[HSE06 hybrid DFT] tetragonal FeMoSrP2 (I-4m2, no. 119): volume of the unit cell = 187.6 Å³, number of atoms in the cell = 10
[AM05] orthorhombic Al10ReMn (Imm2, no. 44): volume of the unit cell (24 atoms) = 346.3 Å³, volume per atom = 14.43 Å³
[HSE06+D3] triclinic C2H6N10O2 (P-1, no. 2): volume of the unit cell = 180.9 Å³, number of atoms in the cell = 20, volume per atom = 9.047 Å³
[MACE-MPA-0 (machine-learned potential)] Ru2PtCoSi4 (Pm): volume of the unit cell = 109.7 Å³, number of formula units Z = 1, volume per atom = 13.71 Å³